Simulation summary

- ZrRu₄Ga₃ [P4/mmm]: r²SCAN volume of the conventional unit cell 115.2 Å³, number of formula units Z 1
- Sr4InO5 [I4]: r²SCAN volume of the conventional unit cell 336.0 Å³, number of formula units Z 2
- SnGe4STe2Se2 [Pm]: GGA-PBEsol volume of the conventional unit cell 486.4 Å³, number of formula units Z 2, volume per atom 24.32 Å³
- La₂RuInO₆ [Fm3̄m]: LDA volume of the conventional unit cell (40 atoms) 506.9 Å³, volume per atom 12.67 Å³
- Mo₂Mn₄Zn₃C₃ [C2/c]: r²SCAN volume of the conventional unit cell (48 atoms) 574.6 Å³
- Ta₂NiS₆ [Cc]: r²SCAN+rVV10 volume of the conventional unit cell (Z = 8) 1405 Å³, volume per atom 19.51 Å³
- BaZn₂ [Imma]: GGA-PBEsol volume of the conventional unit cell (12 atoms) 292.4 Å³
- Sn₂HgC₃N₆ [C2/m]: GGA-PBEsol volume of the conventional unit cell 388.9 Å³, number of atoms in the cell 24
- HgNbBr6 [C2/m]: r²SCAN+rVV10 volume of the conventional unit cell (16 atoms) 492.5 Å³
- SnTaGe₂ [Pmc2₁]: AM05 volume of the conventional unit cell (8 atoms) 173.4 Å³
- Ti4Mn3Pt [Im-3m]: r²SCAN volume of the conventional unit cell (Z = 2) 235.5 Å³
- ordered Cs₀.₂₅K₀.₇₅Se [C2]: r²SCAN+rVV10 volume of the conventional unit cell 569.4 Å³, number of atoms in the cell 16, volume per atom 35.59 Å³
- Ca₈Pd₂In [C2/m]: r²SCAN volume of the conventional unit cell 693.7 Å³, number of formula units Z 2
- TiPtO4 [P2/m]: SevenNet-l3i5 (machine-learned potential) volume of the conventional unit cell (Z = 1) 66.30 Å³
- Sn₄Ge₂Se₃Te₃ [P2/m]: GGA-PBEsol volume of the conventional unit cell (Z = 1) 322.2 Å³
- Fe3Co3Ni [Fmm2]: r²SCAN volume of the conventional unit cell 315.4 Å³, number of atoms in the cell 28
- GaSc₅N₆ [P6̄m2]: PET-OMat-S+D3(BJ) (machine-learned potential) volume of the conventional unit cell 155.5 Å³, number of formula units Z 1
- SrCaNi₈Sn₄ [I422]: r²SCAN-L volume of the conventional unit cell 471.6 Å³, number of atoms in the cell 28
- Mg6SbPAs2 [Fmm2]: PET-OMat-S (machine-learned potential) volume of the conventional unit cell 997.5 Å³, number of formula units Z 4, volume per atom 24.94 Å³
- Mn₂InN [P6₃/mmc]: GGA-PBEsol volume of the conventional unit cell 95.60 Å³, number of formula units Z 2, volume per atom 11.95 Å³
- alpha-La₂WO₆: HSE volume of the conventional unit cell (54 atoms) 809.5 Å³, volume per atom 14.99 Å³
- cubic zinc telluride: PW91 volume of the conventional unit cell 241.5 Å³, number of atoms in the cell 8
- AlB2-type lutetium diboride [P6/mmm]: r²SCAN volume of the conventional unit cell 33.34 Å³, number of atoms in the cell 3
- Ta₂Au₃ [I4/mmm]: PET-MAD-S 1.6 (machine-learned potential) volume of the conventional unit cell (Z = 2) 173.5 Å³